{"formula": "glassy Al₂O₃-MgO-SrO (23.3 mol% MgO and 10 mol% SrO, balance Al₂O₃)", "xc": "r2SCAN+rVV10", "remark": "a learned potential made the glass", "isochoric specific heat capacity from harmonic phonons at 100 K [J g⁻¹ K⁻¹]": 0.235, "isochoric specific heat capacity from harmonic phonons at 150 K [J g⁻¹ K⁻¹]": 0.400, "isochoric specific heat capacity from harmonic phonons at 200 K [J g⁻¹ K⁻¹]": 0.544, "isochoric specific heat capacity from harmonic phonons at 250 K [J g⁻¹ K⁻¹]": 0.662, "isochoric specific heat capacity from harmonic phonons at 300 K [J g⁻¹ K⁻¹]": 0.755, "isochoric specific heat capacity from harmonic phonons at 400 K [J g⁻¹ K⁻¹]": 0.881}